Computed values

formula & space group & functional & result \\
\hline
ZrCuSn2 & P4/nmm & PBE & volume of the conventional unit cell 162.8 Å³; number of formula units Z 2 \\
AlGa$_{2}$CuLa & I-4m2 & BEEF-vdW & volume of the conventional unit cell 197.4 Å³; number of atoms in the cell 10; volume per atom 19.74 Å³ \\
3C-SiC & F-43m & LDA & volume of the conventional unit cell 81.72 Å³; number of formula units Z 4; volume per atom 10.21 Å³ \\
TlBeCl$_{3}$ & C2/m & r2SCAN & volume of the conventional unit cell (Z = 4) 504.9 Å³ \\
ZnBa$_{2}$As$_{2}$ & Ibam & r2SCAN & volume of the conventional unit cell (20 atoms) 614.8 Å³; volume per atom 30.74 Å³ \\
Ca2NiPtGa & Imm2 & PBEsol & volume of the conventional unit cell (Z = 2) 196.6 Å³ \\
Hg$_{2}$Na & P6/mmm & PBE & volume of the conventional unit cell 77.49 Å³; number of formula units Z 1; volume per atom 25.83 Å³ \\
La$_{4}$PTeS$_{2}$ & P2/m & r2SCAN+rVV10 & volume of the conventional unit cell (Z = 1) 223.3 Å³ \\